Computed values

When V2TiReS8 in Pmm2 (Pmm2 ordering, 0% unlike pairs) is calculated with PBEsol+DMFT, the electronic heat capacity coefficient γ is 28.10 mJ/(mol K²). When the (100) surface of LaRhGa in P4/nmm (10.7 Å film) is calculated with PBEsol+DMFT, the electronic heat capacity coefficient γ is 6.261 mJ/(mol K²). When HfRh5Ni2 in I4/mmm is calculated with PBEsol+DMFT, the electronic heat capacity coefficient γ is 38.920 mJ/(mol K²). We ran PBEsol+DMFT on Ti7Fe6 in R-3m and found that its electronic heat capacity coefficient γ is 73.74 mJ/(mol K²). When a thin (100)-oriented layer of SrCu2As2 (thickness ≈ 11 Å, indices referred to the ordered cell, Ni substituted for the outermost Cu) is calculated with PBEsol+DMFT, the electronic heat capacity coefficient γ is 7.860 mJ/(mol K²). We ran PBEsol+DMFT on iron monophosphide (FeP) in Cmcm and found that its electronic heat capacity coefficient γ is 3.552 mJ/(mol K²). We ran PBEsol+DMFT on Co5GaC2 in Immm ((001) biaxial strain, ε = -0.5%) and found that its electronic heat capacity coefficient γ is 25.304 mJ/(mol K²). We ran PBEsol+DMFT on HfZrNi4B4 in Cmmm and found that its electronic heat capacity coefficient γ is 15.17 mJ/(mol K²). When V2TaMoS8 in Imm2 is calculated with PBEsol+DMFT, the electronic heat capacity coefficient γ is 31.26 mJ/(mol K²). When PdNi2 in P-3m1 is calculated with PBEsol+DMFT, the electronic heat capacity coefficient γ is 72.36 mJ/(mol K²). We ran PBEsol+DMFT on SrHfNiAs2 in I-4m2 (at the lattice parameters of SrTiNiAs2) and found that its electronic heat capacity coefficient γ is 0.520 mJ/(mol K²). When Rh3Ni4 in C2/m is calculated with PBEsol+DMFT, the electronic heat capacity coefficient γ is 44.366 mJ/(mol K²). We ran PBEsol+DMFT on η-Ti3N2 and found that its electronic heat capacity coefficient γ is 6.035 mJ/(mol K²). When Co5Ni3 in Cmmm is calculated with PBEsol+DMFT, the electronic heat capacity coefficient γ is 164.56 mJ/(mol K²). We ran PBEsol+DMFT on A15 Nb3Ir and found that its electronic heat capacity coefficient γ is 7.968 mJ/(mol K²). We ran PBEsol+DMFT on the RhAg2F8 (100) surface in C2/m (film thickness 9.6 Å) and found that its electronic heat capacity coefficient γ is 43.19 mJ/(mol K²).